Simulation summary

r²SCAN run on tetragonal Ca₂ZrPt₃Ge₄ [P4̄m2, no. 115] (remark: metallic, and in good metals electrons carry most of the heat) finished: B/G ratio = 3.35, v_l = 4.18 km s⁻¹, transverse sound velocity = 1.93 km s⁻¹, average speed of sound = 2.18 km s⁻¹, T_D = 240 K, κ_min = 0.61 W m⁻¹ K⁻¹
r2SCAN+rVV10 run on triclinic C₁₅H₈ClNO₂ [P1̄, no. 2] finished: B/G ratio = 2.19, v_l = 3.57 km s⁻¹, transverse sound velocity = 1.90 km s⁻¹, average speed of sound = 2.13 km s⁻¹, T_D = 294 K, κ_min = 0.88 W m⁻¹ K⁻¹
r²SCAN run on orthorhombic TlP₅ [Pmc2₁, no. 26] finished: B/G ratio = 1.65, v_l = 3.20 km s⁻¹, transverse sound velocity = 1.85 km s⁻¹, average speed of sound = 2.05 km s⁻¹, T_D = 213 K, κ_min = 0.46 W m⁻¹ K⁻¹
r2SCAN+rVV10 run on BaMg2Se3 [Immm] finished: B/G ratio = 1.82, v_l = 4.43 km s⁻¹, transverse sound velocity = 2.49 km s⁻¹, average speed of sound = 2.77 km s⁻¹, T_D = 278 K, κ_min = 0.60 W m⁻¹ K⁻¹
r²SCAN run on Ru2VSi [Fm-3m] finished: B/G ratio = 1.84, v_l = 7.21 km s⁻¹, transverse sound velocity = 4.05 km s⁻¹, average speed of sound = 4.50 km s⁻¹, T_D = 573 K, κ_min = 1.6 W m⁻¹ K⁻¹
r²SCAN run on cristobalite-type BAsO₄ [I4̄, no. 82] finished: B/G ratio = 1.24, v_l = 5.77 km s⁻¹, transverse sound velocity = 3.60 km s⁻¹, average speed of sound = 3.97 km s⁻¹, T_D = 525 K, κ_min = 1.4 W m⁻¹ K⁻¹
r2SCAN+rVV10 run on InSn2Se4 [I-42d] (remark: metallic, and in good metals electrons carry most of the heat) finished: B/G ratio = 2.24, v_l = 3.21 km s⁻¹, transverse sound velocity = 1.70 km s⁻¹, average speed of sound = 1.90 km s⁻¹, T_D = 186 K, κ_min = 0.40 W m⁻¹ K⁻¹
r²SCAN run on tetragonal Hf₂AuSi₂ [P4/mbm, no. 127] (remark: metallic, and in good metals electrons carry most of the heat) finished: B/G ratio = 2.10, v_l = 4.66 km s⁻¹, transverse sound velocity = 2.51 km s⁻¹, average speed of sound = 2.81 km s⁻¹, T_D = 326 K, κ_min = 0.82 W m⁻¹ K⁻¹
r2SCAN+U+rVV10 run on trigonal CsW₃Cl₉ [P3̄, no. 147] finished: B/G ratio = 1.56, v_l = 2.50 km s⁻¹, transverse sound velocity = 1.47 km s⁻¹, average speed of sound = 1.63 km s⁻¹, T_D = 166 K, κ_min = 0.35 W m⁻¹ K⁻¹
r²SCAN run on rhombohedral ZnIn₂Ga [R3m, no. 160] (remark: metallic, and in good metals electrons carry most of the heat) finished: B/G ratio = 4.54, v_l = 2.91 km s⁻¹, transverse sound velocity = 1.20 km s⁻¹, average speed of sound = 1.36 km s⁻¹, T_D = 143 K, κ_min = 0.37 W m⁻¹ K⁻¹
r²SCAN run on tetragonal YAu₂InGa [P4/nmm, no. 129] (remark: metallic, and in good metals electrons carry most of the heat) finished: B/G ratio = 3.90, v_l = 3.57 km s⁻¹, transverse sound velocity = 1.56 km s⁻¹, average speed of sound = 1.76 km s⁻¹, T_D = 190 K, κ_min = 0.49 W m⁻¹ K⁻¹
r2SCAN+rVV10 run on trigonal BaSr₂Bi₂ [P3̄m1, no. 164] finished: B/G ratio = 2.02, v_l = 2.71 km s⁻¹, transverse sound velocity = 1.48 km s⁻¹, average speed of sound = 1.65 km s⁻¹, T_D = 139 K, κ_min = 0.25 W m⁻¹ K⁻¹
r²SCAN run on La2Pt3AuGa4 [P-4m2] (remark: metallic, and in good metals electrons carry most of the heat) finished: B/G ratio = 6.50, v_l = 3.62 km s⁻¹, transverse sound velocity = 1.29 km s⁻¹, average speed of sound = 1.47 km s⁻¹, T_D = 161 K, κ_min = 0.47 W m⁻¹ K⁻¹
r2SCAN+U run on cubic Sr₂FeRhO₆ [Fm3̄m, no. 225] (remark: metallic, and in good metals electrons carry most of the heat) finished: B/G ratio = 1.88, v_l = 7.05 km s⁻¹, transverse sound velocity = 3.94 km s⁻¹, average speed of sound = 4.38 km s⁻¹, T_D = 569 K, κ_min = 1.6 W m⁻¹ K⁻¹